Simulation summary

Calculations on Cs$_2$Cd$_5$SnSe$_8$ (C2/c) with r2SCAN yield a unit cell volume (Z = 8) of 4200 Å³.